Computed values

Compound & Space group & Case & Theory & Result \\
\hline
TlBiNiMnO$_6$ & Pc & - & r2SCAN+U & maximum local magnetic moment 2.73 μ_B; saturation magnetisation μ_0M_s 0.52 T; E(lowest non-FM order) − E(FM) 17 meV per magnetic atom \\
KTbGeS$_4$ & P2$_1$ & at T = 300 K & r2SCAN+rVV10 & lattice component of thermal conductivity (κ$_l$) 1.1 W/(m·K); lattice thermal conductivity κ$_{pure}$ of isotopically pure material 1.2 W/(m·K); κ$_{ph}$ with boundary scattering for 100 nm grains 0.89 W/(m·K); lattice thermal diffusivity 0.75 mm²/s; volumetric specific heat at constant volume 1.52 MJ/(m³ K); heat-capacity-weighted anharmonic linewidth-to-frequency ratio in percent 3.0 \\